trigonal LiSrScBr$_6$ (space group P$\bar{3}$1c, trigonal)
functional: r2SCAN+rVV10
ΔE$_f$: -2.03 eV atom⁻¹

cubic CsBaRhF$_6$ (space group F$\bar{4}$3m, cubic)
functional: r2SCAN meta-GGA
m*$_{DOS}$ (electrons): 4.9 mₑ
effective density of states for electrons at T = 300 K: 2.8e+20 cm⁻³
splitting between the lowest and second-lowest conduction bands: 0.27 eV
valence-band hole effective mass: 18 mₑ
effective hole mass for density of states calculations: 38 mₑ
effective density of states in the valence band at 300 K: 5.9e+21 cm⁻³

tetragonal Fe$_8$N (space group I4/mmm, tetragonal)
functional: DFT (PBEsol)
atomic volume: 10.6 A^3/atom

tetragonal CuCoAlSe$_4$ (space group P4$_1$22, tetragonal)
functional: r2SCAN meta-GGA
nearest-neighbour Cu–Se distance: 2.37 Å
nearest-neighbour Co–Se distance: 2.39 Å
nearest-neighbour Al–Se distance: 2.51 Å

rhombohedral Zn$_2$MnNpO$_6$ (space group R$\bar{3}$, rhombohedral)
functional: r2SCAN+U
formation energy relative to the convex hull: 73 meV atom⁻¹
mass density: 7.18 g/cm³
energy of formation including the spin-orbit interaction: -2.356 eV atom⁻¹

tetragonal SrCaRuO$_4$ (space group I4mm, tetragonal)
functional: r2SCAN meta-GGA
average Bader volume per Sr atom: 15.9 Å³
average Bader volume per Ca atom: 12.5 Å³
average Bader volume per Ru atom: 10.0 Å³
average Bader volume per O atom: 13.4 Å³

Sc6TaO12 (space group R-3)
functional: DFT (PBEsol)
ΔE$_f$: -3.37 eV atom⁻¹

orthorhombic LaYAl$_2$O$_6$ (space group Imm2, orthorhombic)
functional: DFT (PBEsol)
remark: without LO-TO splitting
ω$_{max}$(Γ): 750 cm^-1

hexagonal Nb$_5$N$_6$(0001)/cubic ScSe(100) interface
functional: r2SCAN+rVV10
ideal work of separation (W$_{sep}$): 1.29 J/m2
smallest cross-interface atomic separation: 2.64 Å
contact potential difference Φ(Nb$_5$N$_6$) − Φ(ScSe): 0.41 eV

Hf2CoIn (space group Fm-3m)
functional: r2SCAN meta-GGA
atomic volume: 18.8 A^3/atom

rhombohedral Ti$_2$O$_3$(0001)/rhombohedral Sb$_2$Te$_3$(0001) interface
functional: r2SCAN+rVV10
smallest cross-interface atomic separation: 2.69 Å

ZrTiSe4 (space group C2/m)
functional: r2SCAN+rVV10
nearest-neighbour Ti–Se distance: 2.57 Å
nearest-neighbour Zr–Se distance: 2.67 Å